Na3Sc(BO3)2 (P21/c) by DFT-r2SCAN => ΔE_hull 0.0 meV atom⁻¹, cohesive energy 5.73 eV per atom, calculated density 2.91 g/cm^3
Fe3 O4 (Imma) by r2SCAN+U => ΔE_hull 0.0 meV atom⁻¹, calculated density 5.11 g/cm^3 [experimental value: Fe3 O4 (Fd-3m): density 5.2 g/cm³ (293 K)]
C16H6O10Ti2 (I4122) by r2SCAN+rVV10 => ΔE_hull 183 meV atom⁻¹, cohesive energy 6.05 eV per atom, calculated density 1.11 g/cm^3
F2 O2 Pd1 (P-1) by r2SCAN+rVV10 => ΔE_hull 38 meV atom⁻¹, cohesive energy 3.27 eV per atom, calculated density 4.78 g/cm^3
Ba3Ca2Ag3 (Cmcm) by DFT-r2SCAN => ΔE_hull 23 meV atom⁻¹, cohesive energy 2.56 eV per atom, calculated density 4.52 g/cm^3
Cl6 Mn1 Ni1 Rb2 (R-3m) by r2SCAN+U+rVV10 => ΔE_hull 7 meV atom⁻¹, calculated density 3.36 g/cm^3
Ag2CuPdF6 (P21/c) by DFT-r2SCAN => ΔE_hull 9 meV atom⁻¹, cohesive energy 3.34 eV per atom, calculated density 6.29 g/cm^3
Ac1 Na1 Pb2 Se4 (I4/mmm) by r2SCAN+rVV10 => ΔE_hull 0.0 meV atom⁻¹, cohesive energy 4.09 eV per atom, calculated density 6.94 g/cm^3, E_form (SOC) -1.286 eV per atom